r2SCAN gives Lu$_{2}$Mn$_{2}$O$_{3}$Se$_{2}$ (space group I4/mmm) (remark: not the ground state) a magnetic moment of 1.11 μB per atom.
r2SCAN predicts that Cs2NaAuF6 (space group I4/mmm) has an energy above hull of 7 meV/atom, a cohesive energy of 3.45 eV/atom, a density of 5.45 g/cm³ and a formation energy with spin-orbit coupling of -2.346 eV/atom.